Computed values

* diopside (CaMgSi2O6) (space group C2/c), P on Si's site, in the growth that favours it most: r²SCAN with HSE06 band edges (remark: further charges may be stable) formation energy (E$_F$ = E$_g$/2) 0.42 eV